Calculated properties

| compound | space group | method | result |
|---|---|---|---|
| AlAs₃Ga₃P | Pmm2 | PET-OMAD-S (machine-learned potential) | volume of the unit cell 176.8 Å³; number of formula units Z 1; volume per atom 22.10 Å³ |
| Al3GaSb4 | P-43m | DFT-LDA | unit-cell volume 225.8 Å³; number of formula units Z 1 |
| NbO₄Ru | I4̄m2 | SevenNet-l3i5 (machine-learned potential) | unit-cell volume 153.5 Å³; number of atoms in the cell 12 |
| cubic barium stannate | - | DFT (PBEsol) | cell volume (Z = 1) 70.19 Å³ |
| AgF₂O₂V | P2₁/m | PBE+U | cell volume (12 atoms) 168.4 Å³ |
| Ti6O2N | P-31m | r2SCAN meta-GGA | unit-cell volume (9 atoms) 108.9 Å³ |
| NiSiO3 | P21/c | r2SCAN meta-GGA | unit cell volume (Z = 8) 409.6 Å³ |
| Pm₃S₈Tl₄Y | R3̄m | r2SCAN+rVV10 | volume of the conventional unit cell (hexagonal axes) 1289 Å³; number of formula units Z 3 |
| HoNi2Si2 | I4/mmm | r2SCAN meta-GGA | unit-cell volume 145.9 Å³; number of atoms in the cell 10; volume per atom 14.59 Å³ |
| CoPdZrSi2 | F222 | r2SCAN meta-GGA | volume of the unit cell 869.9 Å³; number of atoms in the cell 60 |
| NbV2Te6 | C2/m | r2SCAN+rVV10 | unit cell volume 469.4 Å³; number of atoms in the cell 18 |
| CdTe₄Zn₃ | P4̄m2 | r2SCAN meta-GGA | unit cell volume 241.7 Å³; number of formula units Z 1 |